DFT results

compound & space group & system & functional & Seebeck coefficient at 900 K and a carrier concentration of 1e+18 cm⁻³ [μV/K] & Seebeck coefficient at 900 K and a carrier concentration of 1e+19 cm⁻³ [μV/K] & Seebeck coefficient at 900 K and a carrier concentration of 1e+20 cm⁻³ [μV/K] \\
\hline
Ag3AsO4 & R3c & electrons & HSE06 + spin-orbit coupling & -507 & -311 & -135 \\